DFT results

When AlGa₂P₂Sb (#119) is calculated with PET-OMAD-S (machine-learned potential) (remark: without LO-TO splitting), the top zone-centre optical mode is 408 cm^-1.
We ran r²SCAN+U+rVV10 on K2Fe2O(C2O4)2Cl2·4H2O (Fdd2) and found that its net spin moment is 0.00 μB per atom.
When GaMnRhTi (#119) is calculated with r2SCAN, the average Bader volume per Ti atom is 10.0 Å^3, the average Bader volume per Mn atom is 12.8 Å^3, the average Bader volume per Rh atom is 19.9 Å^3 and the average Bader volume per Ga atom is 14.4 Å^3.
We ran SevenNet-l3i5 (machine-learned potential) on SrTi2Ir3 (P4/mmm) (on the lattice of LaTi2Ir3) and found that its wavenumber of the lowest-lying optical phonon at the Brillouin zone centre (negative if imaginary) is 45.09 cm^-1.